Computed values

crystal, space group, system, functional, result
Ni2 O6 Sr1 Te1, R3, -, r²SCAN+U, E_f -1.68 eV atom⁻¹
Cl4 Cs2 F2 W1, C2/m, -, DFT-HSE06, theoretical E_gap 1.81 eV
Ba2CuZnCr2F14, C2/c, -, r²SCAN+U shifted to the HSE06 gap, direct absorption edge (α = 1 μm⁻¹) 4.77 eV; theoretical absorption onset relative to the band gap 0.40 eV; direct absorption edge (α = 10 μm⁻¹) 4.98 eV; direct absorption coefficient at 589 nm 0.00 per μm; ideal solar cell efficiency for a 0.5 μm thick absorber with direct absorption only 0.0 %
ordered In₀.₈₇₅Al₀.₁₂₅As, C2, -, r²SCAN+rVV10, D_calc 5.43 g/cm^3; energy above the convex hull of competing phases 2 meV/atom; cohesive energy 3.31 eV atom⁻¹
Pt2 Sc2 Si1, C2/c, -, DFT-r2SCAN, Pt–Si nearest-neighbor distance 2.47 Å; Sc–Pt nearest-neighbor distance 2.77 Å
SrPdCd2, Cmcm, -, DFT-r2SCAN, "Sr rms displacement from equilibrium along a, ⟨u_a²⟩^(1/2), at 298 K 0.117 Å; root-mean-square displacement of strontium atoms along b at 298 K 0.102 Å; rms displacement of Sr along c at 298 K 0.128 Å; Pd rms displacement from equilibrium along a, ⟨u_a²⟩^(1/2), at 298 K 0.110 Å; root-mean-square displacement of palladium atoms along b at 298 K 0.110 Å; rms displacement of Pd along c at 298 K 0.122 Å"
Ni4 Sc5 Zr1, P4/mmm, -, DFT-r2SCAN, theoretical E_gap 0.00 eV
Dy2O3, P-3m1, at 600 K, DFT-r2SCAN, median mean free path of heat carriers 5.4 nm; median speed of heat-carrying phonons 3.1 km s⁻¹; thermal-conductivity-weighted median phonon lifetime 2.1 ps
Ca1 Ni2 Y1, P4/mmm, -, DFT-HSE06, theoretical E_gap 0.00 eV
TiFeRuSi, F-43m, "P on Si's site, in the growth that favours it most", r²SCAN with HSE06 band edges, formation energy in the +1 charge state with the Fermi level at the valence band maximum 1.20 eV; formation energy in the 0 charge state with the Fermi level at the valence band maximum 2.57 eV
iron(III) hydrogen pyrophosphate (FeHP₂O₇), P2₁/c, -, r²SCAN+U, B0 34 GPa
CaYAsSe, R3m, -, r²SCAN+rVV10, ⟨q_Bader⟩(Ca) 1.46 e; ⟨q_Bader⟩(Y) 1.88 e; ⟨q_Bader⟩(As) -1.87 e; ⟨q_Bader⟩(Se) -1.47 e
B1 Ir1 Pt1, Fdd2, -, DFT-r2SCAN, Ir–B nearest-neighbor distance 2.14 Å; Pt–B nearest-neighbor distance 2.28 Å
CuCd, Pnma, on the lattice of PdCd, DFT-PBEsol, frequency of the lowest Γ-point optical mode (negative values denote imaginary frequencies) 56.60 cm⁻¹
Nb1 Ni1 Pt1 Rh1, I-4m2, -, DFT-r2SCAN, average atomic basin volume of niobium from Bader analysis 12.0 Å3; average atomic basin volume of nickel from Bader analysis 11.5 Å3; average atomic basin volume of rhodium from Bader analysis 15.5 Å3; average atomic basin volume of platinum from Bader analysis 17.9 Å3
As1 Sn1 Sr1, P4/nmm, -, r²SCAN+rVV10, volume-normalized absorption cross section of a small nanosphere in water (400–700 nm) 22 μm²/μm³; volume-normalized absorption cross section of a small nanosphere in water (700–1350 nm) 9.8 μm²/μm³